First-principles data

Formula; Symmetry; Method; Result
normal spinel magnesium indium sulfide; -; PBEsol; "unit cell volume (Z = 8) 1245 Å³; volume per atom 22.23 Å³"
Mn3FeGe3; P-31m; r2SCAN; "unit cell volume 826.6 Å³; number of atoms in the cell 56"
calcium nitride; Pnma; r2SCAN; "unit cell volume 321.8 Å³; number of formula units Z 4"
ZnCdS2 (zinc cadmium sulfide); Cm; Stillinger-Weber (force field); "unit cell volume 533.0 Å³; number of formula units Z 6"